Computed values

Q: What does HSE06 with spin–orbit coupling give for p-type transport in ordered CdSnSb$_{0.5}$P$_{1.5}$ in C2, No. 5?
A: The absolute Seebeck coefficient S(T = 900 K) at doping level N = 1e+18 cm⁻³ is 568 uV/K, the absolute Seebeck coefficient S(T = 900 K) at doping level N = 1e+19 cm⁻³ is 446 uV/K, the absolute Seebeck coefficient S(T = 900 K) at doping level N = 1e+20 cm⁻³ is 261 uV/K and the absolute Seebeck coefficient S(T = 900 K) at doping level N = 1e+21 cm⁻³ is 117 uV/K.

Q: What does HSE06 with spin–orbit coupling give for electrons in BaSrTi2O6 in P4/mmm?
A: The absolute Seebeck coefficient S(T = 900 K) at doping level N = 1e+18 cm⁻³ is -750 uV/K, the absolute Seebeck coefficient S(T = 900 K) at doping level N = 1e+19 cm⁻³ is -552 uV/K, the absolute Seebeck coefficient S(T = 900 K) at doping level N = 1e+20 cm⁻³ is -355 uV/K and the absolute Seebeck coefficient S(T = 900 K) at doping level N = 1e+21 cm⁻³ is -168 uV/K.

Task: estimate the r2SCAN result for the 119Sn Mössbauer resonance in Ba$_2$AlSn$_2$ in C2/m, No. 12.
Answer: mean isomer shift δ with respect to CaSnO$_3$ or SnO$_2$ 1.97 mm/s

Task: estimate the r²SCAN with spin–orbit coupling result for holes in CuNb13O33 in C2/m (remark: The undoped crystal's own electrons and holes change the coefficient by 10 μV/K or more up to 10¹⁹ per cm³ at 900 K, and the second set's often at heavier doping and lower temperature too. Those values, of which some even have their sign reversed, hang on the gap, and on giving electrons and holes the same relaxation time. r2SCAN usually makes a gap too narrow. HSE06 gives these bands a gap of 1.95 eV; The holes are so heavy that they may hop rather than move in bands, which the calculation assumes).
Answer: maximum S²σ/τ at room temperature 2.5 ×10¹⁰ W/(m K² s), maximum S²σ/τ at 600 K 3.0 ×10¹⁰ W/(m K² s) and maximum S²σ/τ at 900 K 3.2 ×10¹⁰ W/(m K² s)

Task: estimate the r²SCAN+rVV10 result for Sn–Ge–Zn–O glass (21.7 at.% Sn, 9.3 at.% Ge, 3.4 at.% Zn and 65.5 at.% O) (remark: a learned potential made the glass).
Answer: density d 5.98 g/cc

Task: estimate the r2SCAN result for Na$_5$Nd$_4$Ge$_4$O$_{16}$F in I$\bar{4}$, No. 82.
Answer: powder SHG coefficient 0.27 pm/V, maximum SHG coefficient d for parallel pump and harmonic polarizations 0.37 pm/V and Miller's ratio 0.026 pm/V

Q: What does PBEsol give for CaY$_3$Pt$_4$Zn$_2$ in C2, No. 5 (lattice fixed to that of CaY$_3$Pt$_4$Cd$_2$)?
A: The lowest zone-center optical phonon frequency (negative if imaginary) is 61.72 cm^-1.

Q: What does GAM give for RuNi$_5$Cu$_2$ in P$\bar{6}$m2, No. 187 (remark: doubtful: it includes the strain energy of another functional's geometry)?
A: The formation energy per atom is 0.2 eV atom⁻¹.